{"compound": "Rh2CrNa2Se6", "space_group": "#12", "method": "r²SCAN", "hull distance [meV/atom]": 58, "atomisation energy per atom [eV per atom]": 3.68, "total DOS at the Fermi energy [per eV per atom]": 0.57, "γ_bare [mJ/(mol K²)]": 14.7, "theoretical density [g/cm3]": 5.33}
{"compound": "Ga2Ag7Ca3", "space_group": "#166", "method": "r²SCAN", "hull distance [meV/atom]": 67, "atomisation energy per atom [eV per atom]": 2.92, "total DOS at the Fermi energy [per eV per atom]": 0.44, "γ_bare [mJ/(mol K²)]": 12.5, "theoretical density [g/cm3]": 6.73}
{"compound": "ScZrSeS", "space_group": "R3m", "method": "r²SCAN", "hull distance [meV/atom]": 111, "atomisation energy per atom [eV per atom]": 5.55, "total DOS at the Fermi energy [per eV per atom]": 0.79, "γ_bare [mJ/(mol K²)]": 7.44, "theoretical density [g/cm3]": 5.42}
{"compound": "In3Pd4Sc2", "space_group": "#164", "method": "r²SCAN", "hull distance [meV/atom]": 59, "atomisation energy per atom [eV per atom]": 4.27, "total DOS at the Fermi energy [per eV per atom]": 0.42, "γ_bare [mJ/(mol K²)]": 8.82, "theoretical density [g/cm3]": 8.77}
{"compound": "MgMn4Rh5", "space_group": "P4/mmm", "method": "r²SCAN", "hull distance [meV/atom]": 2, "atomisation energy per atom [eV per atom]": 4.62, "total DOS at the Fermi energy [per eV per atom]": 0.71, "γ_bare [mJ/(mol K²)]": 16.6, "theoretical density [g/cm3]": 8.99}
{"compound": "SnSrBa2N", "space_group": "#123", "method": "r²SCAN+rVV10", "hull distance [meV/atom]": 60, "atomisation energy per atom [eV per atom]": 3.68, "total DOS at the Fermi energy [per eV per atom]": 0.60, "γ_bare [mJ/(mol K²)]": 7.15, "theoretical density [g/cm3]": 5.20, "formation energy with SOC [eV per atom]": -0.752}
{"compound": "Y3MgN", "space_group": "R-3c", "method": "r²SCAN", "hull distance [meV/atom]": 0.0, "atomisation energy per atom [eV per atom]": 4.60, "total DOS at the Fermi energy [per eV per atom]": 0.51, "γ_bare [mJ/(mol K²)]": 6.00, "theoretical density [g/cm3]": 4.37}
{"compound": "AuRuSc2C", "space_group": "#123", "method": "r²SCAN", "hull distance [meV/atom]": 39, "atomisation energy per atom [eV per atom]": 5.73, "total DOS at the Fermi energy [per eV per atom]": 0.58, "γ_bare [mJ/(mol K²)]": 6.85, "theoretical density [g/cm3]": 8.32, "formation energy with SOC [eV per atom]": -0.661}
{"compound": "RuZr3Sc3Te2", "space_group": "#189", "method": "r²SCAN", "hull distance [meV/atom]": 83, "atomisation energy per atom [eV per atom]": 5.13, "total DOS at the Fermi energy [per eV per atom]": 0.45, "γ_bare [mJ/(mol K²)]": 9.54, "theoretical density [g/cm3]": 6.61, "formation energy with SOC [eV per atom]": -0.683}
{"compound": "C14 Cr2Nb", "method": "r²SCAN", "hull distance [meV/atom]": 168, "atomisation energy per atom [eV per atom]": 4.30, "total DOS at the Fermi energy [per eV per atom]": 0.88, "γ_bare [mJ/(mol K²)]": 6.18, "theoretical density [g/cm3]": 7.88, "observed": "density = 7.6 g/cm³ (C14)"}
{"compound": "ZnRu5Ta4", "space_group": "#123", "method": "r²SCAN", "hull distance [meV/atom]": 46, "atomisation energy per atom [eV per atom]": 6.89, "total DOS at the Fermi energy [per eV per atom]": 0.62, "γ_bare [mJ/(mol K²)]": 14.5, "theoretical density [g/cm3]": 14.05, "formation energy with SOC [eV per atom]": -0.420}
{"compound": "AlAu4Ag2Y", "space_group": "#166", "method": "r²SCAN", "hull distance [meV/atom]": 93, "atomisation energy per atom [eV per atom]": 3.81, "total DOS at the Fermi energy [per eV per atom]": 0.26, "γ_bare [mJ/(mol K²)]": 4.96, "theoretical density [g/cm3]": 12.61, "formation energy with SOC [eV per atom]": -0.418}